Calculated properties

Task: estimate the DFT-r2SCAN result for trigonal Mg2 O3 Sr1 in P-3m1, No. 164.
Answer: electronic permittivity by r2SCAN 3.41

Task: estimate the DFT-r2SCAN result for orthorhombic Na1 O3 Sb1 in Ima2, No. 46.
Answer: electronic permittivity by r2SCAN 2.81

Q: What does DFT-r2SCAN give for tetragonal O6 Sn1 Zr2 in P42/mnm, No. 136?
A: The electronic permittivity by r2SCAN is 4.44.

Q: What does DFT-r2SCAN give for orthorhombic Al1 Ge1 O5 Y1 in Pbam, No. 55?
A: The electronic permittivity by r2SCAN is 3.61.

Q: What does DFT-r2SCAN give for monoclinic Al2 Hf1 Mg1 N4 in Pc, No. 7?
A: The electronic permittivity by r2SCAN is 4.81.